Computed values

1. Ag₄Al₃ (112̄0) surface (space group No. 160), 5.8 Å film: GGA-PBEsol electron work function 4.27 eV
2. LaRh2B2N (space group I4/mmm), (100) surface, 3.9 Å film: GGA-PBEsol electron work function 4.06 eV
3. Ag₃Ga₃Mg (112̄0) surface (space group No. 166), 8.3 Å film: HSE electron work function 4.07 eV
4. σ-Ta2Al (space group P42/mnm), (100) surface, ending in Al over 2 Ta: r²SCAN electron work function 4.49 eV
5. HfNTi (001) surface (space group No. 12), 4.8 Å film: GGA-PBEsol electron work function 3.92 eV
6. K2Ag3In (space group Pmma), (011) surface: r²SCAN electron work function 2.43 eV
7. AlTi₂W (110) surface (space group No. 123), 9.1 Å film: rMS-RPBEl electron work function 4.47 eV
8. Ge₄LiLu₄ (120) surface (space group No. 62): r²SCAN electron work function 3.51 eV
9. AgPt₄Sr (110) surface (space group No. 216), top layer 2 Pt, then SrPt₂Ag: r²SCAN electron work function 4.77 eV
10. Ba₆CuPd (101̄1) surface (space group No. 163), top layer Ba, then Ba, Ba and Pd: r²SCAN electron work function 2.28 eV
11. ScAu2 (space group I4/mmm), (110) surface: r²SCAN electron work function 4.25 eV
12. BeMoTi₂ (110) surface (space group No. 123): r²SCAN electron work function 4.51 eV
13. CoHf₅Ru₄ (101) surface (space group No. 123), 9.4 Å film: GGA-PBEsol electron work function 3.70 eV
14. Hf₃Pt₂Sc, thin film exposing the (110) face, about 8 Å thick (on the ordered crystal's own axes), with Y for the outermost Sc: HSE electron work function 3.04 eV
15. Au₂GaIn (100) surface (space group No. 11), top layer Ga, then In: r²SCAN electron work function 4.27 eV
16. Fe₆GaMn (101̄1) surface (space group No. 187), top layer 2 Fe, then 2 Fe and FeGa: r²SCAN electron work function 4.13 eV